DFT results

At the r²SCAN level, FeGa [R-3m] shows a magnetisation μ0M in r2SCAN of 1.04 T.